r²SCAN run on V-Mn-Ni compound VMn₃Ni₁₂ [P4/mmm] finished: largest sphere-integrated spin magnetic moment = 3.61 Bohr magnetons
r2SCAN+U run on NbV₃O₈ (niobium vanadium oxide) [Cm] finished: largest sphere-integrated spin magnetic moment = 1.38 Bohr magnetons